Computed values

## EuAuTeF [P4/nmm]
GGA-PBEsol results
net magnetic moment: 1.75 μB/atom